Cr1 Fe2 P4 Ru1 (space group Pm, no. 6) | PBEsol+DMFT | electronic heat capacity coefficient γ: 40.952 mJ/(mol K²)
Ni4Cu (space group C2/m) | PBEsol+DMFT | electronic heat capacity coefficient γ: 94.00 mJ/(mol K²)
Au1 Mg2 Rh1 (space group Fm3̄m, no. 225) | PBEsol+DMFT | electronic heat capacity coefficient γ: 5.540 mJ/(mol K²)
beta-molybdenum diboride (MoB2) (space group R3̄m, no. 166) | r2SCAN meta-GGA | specific heat at 300 K: 0.416 J/(g K) | electrons part of heat capacity: 0.6 J/(mol K)
Al1 Ni2 Sr1 (space group R3̄m, no. 166) | PBEsol+DMFT | electronic heat capacity coefficient γ: 6.656 mJ/(mol K²)
At2 C1 Lu2 (space group P3̄m1, no. 164) | r2SCAN+rVV10 | vibrational entropy (50 K): 37.0 J/(mol K) | vibrational entropy (100 K): 89.5 J/(mol K) | vibrational entropy (200 K): 159.0 J/(mol K) | vibrational entropy (298 K): 204.5 J/(mol K) | vibrational entropy (600 K): 288.5 J/(mol K) | vibrational entropy (1000 K): 351.5 J/(mol K)
Fe4 Ti11 Zn9 (space group Cmmm, no. 65) | r2SCAN meta-GGA | energy above hull: 48 meV/atom | cohesive energy: 3.69 eV/atom | states at Fermi level: 0.59 per eV per atom | unenhanced Sommerfeld coefficient: 33.6 mJ/(mol K²) | density: 6.28 g/cm³
Cd1 Co2 In2 Mg1 Ni2 (space group P4̄m2, no. 115), at 2 GPa | PBEsol+DMFT | electronic heat capacity coefficient γ: 26.168 mJ/(mol K²)
Ge1 Rh2 Sr1 (space group Cmcm, no. 63) | r2SCAN meta-GGA | energy above hull: 0.0 meV/atom | cohesive energy: 4.80 eV/atom | states at Fermi level: 0.22 per eV per atom | unenhanced Sommerfeld coefficient: 2.08 mJ/(mol K²) | density: 7.67 g/cm³
cotunnite (lead dichloride) (PbCl2) (space group Pnma, no. 62) | DFT (PBEsol) | lowest optical phonon at the zone centre (negative if imaginary): 26.44 cm⁻¹ | mean linear thermal expansion coefficient at 300 K: 26.13 10⁻⁶/K | mean Grüneisen parameter at 300 K: 1.393 | heat capacity at constant pressure at 300 K: 74.94 J/(mol K) | entropy at 298.15 K: 133.65 J/(mol K); vs expt.: linear thermal expansion coefficient = 31 10⁻⁶/K (293 to 393 K), heat capacity = 75.67 J/(mol K) (273 K), standard entropy = 136 J/(mol K) (298.15 K)
Ca4 Pt1 (space group Cmce, no. 64) | r2SCAN+rVV10 | energy above hull: 36 meV/atom | cohesive energy: 3.45 eV/atom | states at Fermi level: 0.60 per eV per atom | unenhanced Sommerfeld coefficient: 7.10 mJ/(mol K²) | density: 3.26 g/cm³ | formation energy with spin-orbit coupling: -0.430 eV/atom
Nd1 Ru1 Si2 (space group P2₁/m, no. 11) | r2SCAN meta-GGA | energy above hull: 0.0 meV/atom | states at Fermi level: 0.39 per eV per atom | unenhanced Sommerfeld coefficient: 3.64 mJ/(mol K²) | density: 6.77 g/cm³